Calculated properties

According to r²SCAN+rVV10, LaC [C2/m] has an area-normalized exfoliation energy of 66.0 meV Å⁻², an E_exf of 244 meV atom⁻¹, a density of states D(E_F) of the free-standing layer of 0.50 per eV per atom, a monolayer work function of 3.19 eV and a monolayer total magnetic moment of 0.55 μB per formula unit.
According to r²SCAN+rVV10, Y4PtTe2S [P2/m] has a reflectance at 450 nm of 28 %, a reflectance at 550 nm of 25 %, a reflectance at 633 nm of 26 % and a reflectance at 650 nm of 27 %.
According to HSE, a beryllium-for-gallium substitution neighboring an antimony vacancy in zinc-blende gallium(III) antimonide has a charge-state transition level (2+/0) referenced to the VBM of 0.11 eV and a charge-state transition level (2+/0) under the CBM of 0.65 eV.
According to PBEsol+DMFT, a hafnium-for-lanthanum substitution in LaPd2Au [Pmma] (1 in 8) has a maximum PM-phase persistent d-shell moment of 0.011 Bohr magnetons.
According to r²SCAN shifted to the HSE06 gap, Na2AgPdF6 [P1] has a calculated absorption onset relative to the band gap of 0.27 eV, a threshold energy for direct absorption of 10 per micrometer of 1.97 eV, a linear absorption coefficient (direct transitions, 589 nm) of 16 per μm and an ideal PCE at 0.5 μm absorber thickness (direct transitions only) of 20.8 %.
At the GGA-PBEsol level, Cs2Na2HgP2 [R-3m] (remark: doubtful) shows a static dielectric constant ε_0 of 9.5.
At the r²SCAN+SOC level, rock-salt argentous fluoride (remark: The undoped crystal's own electrons and holes change the coefficient by 10 μV/K or more up to 10²¹ per cm³ at 300 K, up to 10²¹ at 600 K and up to 10²¹ at 900 K, and the second set's often at heavier doping and lower temperature too. Those values hang on the overlap, and on giving electrons and holes the same relaxation time. r2SCAN can close a real gap. HSE06 gives these bands a gap of 1.31 eV) shows an intrinsic conductivity normalised by the relaxation time τ at room temperature of 6.5 ×10¹⁸ per Ω m s, an intrinsic conductivity normalised by the relaxation time τ at 600 K of 13 ×10¹⁸ per Ω m s and an intrinsic conductivity normalised by the relaxation time τ at 900 K of 20 ×10¹⁸ per Ω m s.
According to r²SCAN+rVV10, Si2NCl5 (010) [P2_1/c] (Cl-terminated, with Cl and Cl beneath) has an isotropic surface stress f (tensile positive) of 0.0 N/m.